Calculated properties

PBEsol+DMFT gives a Re(Mn) center in MnAg3Se4 [I-42m, no. 121] (1-in-4 replacement) a largest lasting moment of a d shell in the paramagnet of 3.825 μB and a largest instantaneous moment of a d shell of 3.973 μB. r2SCAN predicts that Sr2PdAg [P21/m] has a shortest distance from Pd to another atom of 2.838 Å. PBEsol predicts that a (100) slab of milotaite (PdSbSe) has a work function of 4.74 eV. GAM gives a nanosheet of MgI2 [P3m1, no. 156] (layer count 2) a surface ionization energy of 6.29 eV. HSE12s gives a (10-10) slab of La3Te2S [P-3m1, no. 164] (film 11.2 angstroms in thickness) a density of states within about 0.2 eV of the Fermi level of 0.700 states/eV per atom. r2SCAN shifted to the HSE06 gap predicts that Al2C [P63/mmc] has a calculated onset above band gap of 0.78 eV, an onset of direct absorption at 10 per μm of 1.78 eV, a direct absorption at 589 nm of 12 per μm and an efficiency of an ideal solar cell 0.5 μm thick by direct absorption of 5.2 %. HSE06 + spin-orbit coupling gives conduction-band electrons in Rb2ThF6 [P-62m, no. 189] a Seebeck coefficient at 900 K (doping 1e+18 per cm³) of -612 μV/K, a Seebeck coefficient at 900 K (doping 1e+19 per cm³) of -414 μV/K, a Seebeck coefficient at 900 K (doping 1e+20 per cm³) of -223 μV/K and a Seebeck coefficient at 900 K (doping 1e+21 per cm³) of -62 μV/K. r2SCAN+U gives VOF2 [P1] an elastic constant (C11) of 80.2 GPa, an elastic constant (C12) of -33.4 GPa, an elastic constant (C13) of 23.0 GPa, an elastic constant (C22) of 82.1 GPa, an elastic constant (C23) of 28.3 GPa and an elastic constant (C33) of 131 GPa.